Calculated properties

r2SCAN meta-GGA predicts that Eu1 Na1 O4 P1 in #164 (remark: the magnetic order is undecided) has a magnetization M of 1.00 μB per atom.